Computed values

A (0 1 -1) slab of triclinic La8Cu3O16 (space group P1) (La termination above O and O, from the bulk band edges) was studied in HSE06, where its surface ionization energy equals 4.43 eV.
Within HSE06, the (110) surface of Cd3BeTe4 (space group P-43m) (ending in CdBeTe2 over Te, from the bulk band edges) is found to have a surface ionization energy of 5.82 eV.
The (100) surface of Ag3(NO3)2(N3) (space group Cmc21) (ending in O over Ag, from the bulk band edges) was studied in HSE06, where its surface ionization energy equals 7.04 eV.
Within r2SCAN+rVV10, the (001) surface of C12H16AgClN4O6 (space group P-421c) (ending in 2 H over 2 H (out of H2O2), 2 C (out of C2N2), 2 H, C2O (out of C4O), half a plane of H, 2 C (out of C4O), 2 N (out of C2N2), 2 O (out of H2O2) and AgCl, from the bulk band edges) is found to have a surface ionization energy of 4.54 eV.
A (1 1 0) slab of tetragonal MgZn3Se4 (space group I-42m) (Zn2Se2 termination above MgZnSe2, from the bulk band edges) was studied in r²SCAN, where its surface ionization energy equals 6.25 eV.
A (0 0 1) slab of triclinic BiRuO5 (space group P1) (O termination above 2 O, from the bulk band edges) was studied in r2SCAN+rVV10, where its surface ionization energy equals 6.98 eV.
Within r²SCAN, a (2 1 0) slab of cubic Cu3N (Cu2N termination above Cu, from the bulk band edges) is found to have a surface ionization energy of 4.62 eV.
Within HSE06, a (10-11) slab of C40 CrSi2 (Si termination above CrSi, from the bulk band edges) is found to have a surface ionization energy of 4.81 eV.
A (1 0 2) slab of tetragonal CaSiP2 (space group P41212) (2 Ca (out of Ca3Si) termination above Si (out of Ca3Si) and P, from the bulk band edges) was studied in HSE06, where its surface ionization energy equals 4.77 eV.
Within r2SCAN+rVV10, a (13-41) slab of rhombohedral Sc7CBr12 (space group R3) (3 Br (out of CBr12) termination above Sc, 3 Sc, CBr9 (out of CBr12) and 3 Sc, from the bulk band edges) is found to have a surface ionization energy of 3.76 eV.
Within HSE06, a (0 0 1) slab of monoclinic SrAlNbO5 (space group C2/c) (a half layer of SrAlO termination above O, from the bulk band edges) is found to have a surface ionization energy of 7.21 eV.
A (1 0 -1) slab of monoclinic Li3Ba2NbN4 (space group C2/c) (Ba termination above N, from the bulk band edges) was studied in r²SCAN, where its surface ionization energy equals 1.99 eV.